At the r²SCAN level, NiPt3Zn4 (I4/mmm, #139) shows a real part ε1 of the complex permittivity for 633 nm light of -6.2 and an optical dielectric constant (imaginary part, 633 nm) of 15.
At the r²SCAN level, MoPt3Si4 (Pnma) shows a real part ε1 of the complex permittivity for 633 nm light of 14 and an optical dielectric constant (imaginary part, 633 nm) of 15.